First-principles data

Crystal; Space group; Theory; Result
Ca2MgN2; P21/c, monoclinic; DFT (r2SCAN); "m*_DOS (electrons) 0.30 mₑ; NC (300 K) 4.2e+18 per cm³; splitting between the lowest and second-lowest conduction bands 1.14 eV; hole effective mass mh* 1.5 mₑ; hole density-of-states effective mass 2.4 mₑ; effective valence band density of states (300 K) 9.3e+19 per cm³"
SrAgBiF6; P42nm; DFT (r2SCAN); "m*_DOS (electrons) 6.0 mₑ; NC (300 K) 3.7e+20 per cm³; splitting between the lowest and second-lowest conduction bands 0.00 eV; hole effective mass mh* 14 mₑ; hole density-of-states effective mass 15 mₑ; effective valence band density of states (300 K) 1.4e+21 per cm³"
Cs2Ca2NpS6; C2/m; r2SCAN+rVV10; "m*_DOS (electrons) 4.7 mₑ; NC (300 K) 2.6e+20 per cm³; energy separation to the next conduction band of the same spin 0.02 eV; hole effective mass mh* 2.7 mₑ; hole density-of-states effective mass 2.7 mₑ; effective valence band density of states (300 K) 1.1e+20 per cm³"
Sr4SnI4; C2/m, monoclinic; r2SCAN+rVV10; "m*_DOS (electrons) 0.54 mₑ; NC (300 K) 1e+19 per cm³; splitting between the lowest and second-lowest conduction bands 0.61 eV; hole effective mass mh* 0.71 mₑ; hole density-of-states effective mass 1.7 mₑ; effective valence band density of states (300 K) 5.6e+19 per cm³"
C13H7Cl2FO2; P21, monoclinic; r2SCAN+rVV10; "m*_DOS (electrons) 5.2 mₑ; NC (300 K) 3e+20 per cm³; splitting between the lowest and second-lowest conduction bands 0.01 eV; hole effective mass mh* 22 mₑ; hole density-of-states effective mass 9.7 mₑ; effective valence band density of states (300 K) 7.6e+20 per cm³"
BaB2S4; Cccm; DFT (r2SCAN); "m*_DOS (electrons) 0.64 mₑ; NC (300 K) 1.3e+19 per cm³; splitting between the lowest and second-lowest conduction bands 0.96 eV; hole effective mass mh* 0.97 mₑ; hole density-of-states effective mass 1.9 mₑ; effective valence band density of states (300 K) 6.6e+19 per cm³"
KNi4(PO4)3; Pnnm, orthorhombic; r2SCAN+U; "m*_DOS (electrons) 6.1 mₑ; NC (300 K) 3.7e+20 per cm³; energy separation to the next conduction band of the same spin 0.00 eV; separation between Ec↑ and Ec↓ 0.29 eV; hole effective mass mh* 2.6 mₑ; hole density-of-states effective mass 3.4 mₑ"